CH8N4O4S (P-1) by r2SCAN+rVV10 => unit cell volume (Z = 2) 304.6 Å³, volume per atom 8.462 Å³
B2 FeCo by DFT-r2SCAN => cell volume 22.86 Å³, number of atoms in the cell 2, volume per atom 11.43 Å³
Co6CuAg (Pmm2) by DFT-r2SCAN => unit cell volume (Z = 1) 93.93 Å³, volume per atom 11.74 Å³
NaMnCrCl6 (R3) by DFT-PBE => conventional cell volume (hexagonal axes, 27 atoms) 677.7 Å³
Cs3AuSeS (R3c) by DFT-PBEsol => volume of the conventional unit cell (hexagonal axes, 36 atoms) 1467 Å³
Fe3O2F2 (Pmma) by r2SCAN+U => cell volume V 167.9 Å³, number of formula units Z 2, volume per atom 11.99 Å³
rock-salt CrN (Fm-3m) by r2SCAN+rVV10 (remark: not the ground state; doubtful) => volume of the conventional unit cell 72.73 Å³, number of formula units Z 4
Cs2P3 (Fmmm) by r2SCAN+rVV10 => volume of the conventional unit cell (40 atoms) 1400 Å³
PtAu2ZrO5 (Pm) by DFT-r2SCAN => volume of the conventional unit cell 1028 Å³, number of formula units Z 8
YCd5 (F-43m) by optPBE-vdW => volume of the unit cell (24 atoms) 582.7 Å³
InGaSeTe (Cm) by PBE+D3(BJ) => conventional cell volume 485.9 Å³, number of atoms in the cell 16
MgZrRuAg (P4mm) by rSCAN => conventional cell volume (4 atoms) 71.65 Å³
Zr2PdBe2 (P4/mbm) by DFT-r2SCAN => volume of the unit cell (Z = 2) 153.4 Å³, volume per atom 15.34 Å³
Sn3Hg2PbS6 (P-31m) by HISS+SOC (remark: doubtful: it relaxed to a cell whose proportions differ from the given one's by over 8%) => cell volume (12 atoms) 302.8 Å³, volume per atom 25.23 Å³
Ba2LuSbO6 (Fm-3m) by r2SCAN+rVV10 => cell volume 582.8 Å³, number of formula units Z 4
layered LiCoO2 (R-3m) by DFT (LDA) => unit cell volume (hexagonal axes) 91.08 Å³, number of formula units Z 3